First-principles data

Within r2SCAN, K2S2O7 (C2/c) is found to have a calculated density of 2.58 g/cc, an energy above the lowest-energy combination of other phases of -61 meV per atom and a cohesive energy (E_coh) of 4.31 eV per atom. In experiments on it, the density is 2.512 g/cm³ (298 K).
Within r2SCAN, amorphous tantalum-titanium-silicon (40 at.% Ta, 36 at.% Ti and 24 at.% Si) (remark: a learned potential made the glass) is found to have a mass density (ρ) of 9.57 g/cc.